crystal; space group; case; theory; formation energy with Fermi level at valence band top (charge 0) [eV]; formation energy with Fermi level at valence band top (charge -1) [eV]
AgInTe3Zn; Cm; point defect Zn_In, at the chemical potential limit most favorable to the defect; r2SCAN+rVV10 with HSE06 band edges; 0.43; 0.46